{"formula": "rhombohedral LiIn₃O₂", "sg": "R3̄m, rhombohedral", "xc": "DFT-LDA", "volume of the conventional unit cell (hexagonal axes, Z = 3) [Å³]": 338.2}
{"formula": "rock-salt LaP", "sg": "Fm-3m", "xc": "GGA-PBEsol", "unit-cell volume (8 atoms) [Å³]": 213.5}
{"formula": "Y2Zn2Pb", "sg": "P4/mbm", "xc": "r2SCAN+rVV10", "unit-cell volume (Z = 2) [Å³]": 228.7, "volume per atom [Å³]": 22.87}
{"formula": "tetragonal NbPdSi", "sg": "I4mm, tetragonal", "xc": "GGA-PBEsol", "unit cell volume [Å³]": 88.25, "number of atoms in the cell": 6, "volume per atom [Å³]": 14.71}
{"formula": "rhombohedral MgLa₂TiO₆", "sg": "R3̄, rhombohedral", "xc": "MACE-MPA-0 (machine-learned potential)", "unit cell volume (hexagonal axes, Z = 3) [Å³]": 372.2}
{"formula": "tetragonal Ni₂SeO", "sg": "P4/mmm, tetragonal", "xc": "GGA-PBEsol", "cell volume [Å³]": 48.40, "number of formula units Z": 1}
{"formula": "CaY3Ru", "sg": "C2/m", "xc": "r²SCAN", "cell volume [Å³]": 607.2, "number of formula units Z": 4}
{"formula": "NiAs-type rhodium monotelluride", "xc": "GGA-PBE", "unit cell volume (4 atoms) [Å³]": 81.55}
{"formula": "monoclinic Cs₂SrMgBi₂", "sg": "P2₁/m, monoclinic", "xc": "r2SCAN+rVV10", "unit cell volume (Z = 2) [Å³]": 518.9}
{"formula": "Ca2AgNi2V3O12", "sg": "I41/acd", "xc": "r2SCAN+U", "conventional cell volume (160 atoms) [Å³]": 1904}
{"formula": "trigonal Ni₆FeIr", "sg": "P3̄m1, trigonal", "xc": "GGA-PBEsol", "unit cell volume (16 atoms) [Å³]": 176.7}
{"formula": "trigonal tellurium", "xc": "r2SCAN+D4", "cell volume [Å³]": 104.0, "number of atoms in the cell": 3}
{"formula": "cubic Ce₃AlN", "sg": "Pm3̄m, cubic", "xc": "AM05", "unit-cell volume [Å³]": 109.6, "number of formula units Z": 1}
{"formula": "tetragonal Mn₂Au₂Al", "sg": "I4/mmm, tetragonal", "xc": "r²SCAN", "cell volume V (10 atoms) [Å³]": 157.9}
{"formula": "rhombohedral Cu₂Mo₂O₅", "sg": "R3̄m, rhombohedral", "xc": "r²SCAN", "volume of the unit cell (hexagonal axes) [Å³]": 308.1, "number of atoms in the cell": 27, "volume per atom [Å³]": 11.41}
{"formula": "rhombohedral Ca₄Pd₂Au", "sg": "R3̄m, rhombohedral", "xc": "r²SCAN", "unit cell volume (hexagonal axes, 21 atoms) [Å³]": 531.2, "volume per atom [Å³]": 25.30}